Computed values

GaAl₂N₃ [#12]; PBEsol; unit cell volume (Z = 4): 207.9 Å³
In₃SbTe₆ [#160]; rev-vdW-DF2; unit cell volume (hexagonal axes, Z = 3): 941.0 Å³
Co₆PdNi [#6]; EAM (force field); conventional cell volume: 93.68 Å³; number of atoms in the cell: 8; volume per atom: 11.71 Å³
Hg₂CdBrF₅ [#156]; r2SCAN+D4; volume of the conventional unit cell: 142.4 Å³; number of atoms in the cell: 9
lonsdaleite (carbon); PBEsol; unit cell volume (4 atoms): 22.95 Å³
SrAuAs [Cmcm]; SevenNet-l3i5 (machine-learned potential); cell volume (Z = 4): 307.0 Å³
NaCl-type lanthanum monotelluride; PBE+D3(BJ); volume of the conventional unit cell: 262.0 Å³; number of atoms in the cell: 8
Li₂AgBi [#225]; PET-OMAD-S (machine-learned potential); unit-cell volume (Z = 4): 287.9 Å³; volume per atom: 17.99 Å³
Pb₅SnSe₆ [#164]; PBEsol; unit-cell volume (Z = 1): 336.4 Å³; volume per atom: 28.03 Å³
Mg2SnGeO6 [R3]; rigid-ion Morse (force field); unit cell volume (hexagonal axes): 319.8 Å³; number of formula units Z: 3; volume per atom: 10.66 Å³
PdIn [#221]; r2SCAN+rVV10; unit cell volume (2 atoms): 34.38 Å³
low-temperature NaTiSi₂O₆ pyroxene; r2SCAN+U; cell volume V: 220.8 Å³; number of formula units Z: 2; volume per atom: 11.04 Å³
In₆As₅N [#157]; PET-OMat-S+D3(BJ) (machine-learned potential); cell volume: 311.0 Å³; number of formula units Z: 1
diamond cubic silicon [#227]; r²SCAN; volume of the conventional unit cell: 161.0 Å³; number of atoms in the cell: 8
KSr₂TaO₅ [#71]; r²SCAN; unit cell volume (18 atoms): 284.8 Å³
In₄SeS₃ [#6]; PBEsol; conventional cell volume: 190.1 Å³; number of formula units Z: 1
La2ScYO6 [P4/mmm]; PBEsol; cell volume (10 atoms): 143.3 Å³
HfTi₃C₂N₂ [#47]; r²SCAN; volume of the conventional unit cell (8 atoms): 83.48 Å³
CsAu4 [Fmmm]; rev-vdW-DF2; cell volume V: 653.0 Å³; number of atoms in the cell: 20
CaHgF₃ [#161]; PBEsol; conventional cell volume (hexagonal axes): 492.7 Å³; number of atoms in the cell: 30
La₄H₈Br₃Cl [#6]; rev-vdW-DF2; cell volume: 291.2 Å³; number of atoms in the cell: 16
SnSiGe₂ [#164]; PBEsol; volume of the conventional unit cell: 199.2 Å³; number of formula units Z: 2; volume per atom: 24.91 Å³
CaPd₄Ga₂ [#136]; r²SCAN; unit cell volume: 240.4 Å³; number of atoms in the cell: 14
Cs₃YTe₃ [#12]; r²SCAN; volume of the conventional unit cell (Z = 4): 1519 Å³
SrLa₅N₆ [#12]; r²SCAN; volume of the unit cell (24 atoms): 443.8 Å³; volume per atom: 18.49 Å³
Ir₂ZrGe [#63]; r²SCAN; unit cell volume: 259.5 Å³; number of formula units Z: 4
CoB [Cmcm]; r²SCAN; unit cell volume: 61.04 Å³; number of atoms in the cell: 8
Zr₂WSi₂ [#127]; r2SCAN+SOC; cell volume V: 170.3 Å³; number of formula units Z: 2
Cu3Au-type Pd₃Pb; r²SCAN; unit cell volume (Z = 1): 67.48 Å³
MgMnSn [#62]; r²SCAN; volume of the unit cell (Z = 4): 255.7 Å³
CeIrSi₂ [#63]; r²SCAN; volume of the conventional unit cell: 297.3 Å³; number of formula units Z: 4; volume per atom: 18.58 Å³
tetragonal TlF [P4/nmm]; r²SCAN; unit-cell volume (Z = 2): 93.88 Å³